Calculated properties

Crystal & Space group & Case & Method & Remark & Result & measured \\
\hline
orthorhombic CrFe₅Pt₆ & Cmmm, no. 65 & - & DFT (r2SCAN) & - & volume 14.0 A^3/atom & - \\
monoclinic CoO₆ScSm₂ & P2₁/c, no. 14 & Co(Sc) & r²SCAN with HSE06 band edges & - & unpaired-spin count for q = -1 3; unpaired-spin count for q = -2 2 & - \\
8H-silicon carbide & - & +1% biaxial strain in the (0001) plane, other dimensions held & HSE12s & - & calculated direct band gap 3.903 eV & unstrained SiC (cubic, F-43m): smallest direct gap 6.0 eV (300 K) \\
ScZrAg & Cmcm & - & DFT (r2SCAN) & metallic, and in good metals electrons carry most of the heat & Pugh ratio (K/G) 3.05; longitudinal speed of sound 4.40 km s⁻¹; transverse wave speed c_T 2.10 km s⁻¹; mean sound speed 2.36 km s⁻¹; Debye temp. 255 K; κ_min 0.63 W/m·K & - \\
tetragonal LaRh₂Sn₂ & P4/nmm, no. 129 & - & DFT (r2SCAN) & - & superconducting T_c for a Coulomb pseudopotential of 0.10 1.6 K; superconducting T_c for a Coulomb pseudopotential of 0.16 0.57 K & - \\
hexagonal Ni₃Pr₇ & P6₃mc, no. 186 & - & DFT (r2SCAN) & - & volume 27.7 A^3/atom & - \\
HfMoN2 & P312 & - & DFT (r2SCAN) & - & crystallographic density D_x 11.51 g/cm³; average distance from each atom to its closest neighbor 2.224 Å; cell length a 5.114 Å; lattice parameter c 5.777 Å; mean Hf-site bond distance (CN = 6) 2.243 Å & - \\
rhombohedral HfN₂Sc₂ & R-3m, no. 166 & - & rVV10 & - & volume 14.4 A^3/atom & - \\